First-principles data

Q: What does GGA-PBEsol give for MoReO6 (P4mm, #99)?
A: The unit cell volume (Z = 1) is 107.3 Å³.

Task: estimate the r2SCAN+U result for NiSnO3 (R-3).
Answer: unit cell volume (hexagonal axes) 334.8 Å³, number of formula units Z 6 and volume per atom 11.16 Å³

Q: What does r2SCAN+U give for Fe3P6O20 (C2221)?
A: The unit cell volume (Z = 4) is 1646 Å³ and the volume per atom is 14.19 Å³.

Q: What does r²SCAN give for NiIr6Ge14 (Im-3m, #229)?
A: The unit cell volume is 669.1 Å³ and the number of formula units Z is 2.

Q: What does SevenNet-l3i5 (machine-learned potential) give for Hf6ZnBi2 (P-62m)?
A: The unit cell volume (9 atoms) is 200.8 Å³.

Task: estimate the BLYP result for red bronze KMo3O9 (remark: it relaxed far from the starting structure).
Answer: unit cell volume 813.3 Å³ and number of atoms in the cell 52

Q: What does PET-OMat-S (machine-learned potential) give for BaFe2SbAs (I4mm, #107)?
A: The unit cell volume (Z = 2) is 222.2 Å³.

Task: estimate the GGA-PBEsol result for In3ScN4 (P3m1, #156).
Answer: unit cell volume 121.2 Å³ and number of atoms in the cell 8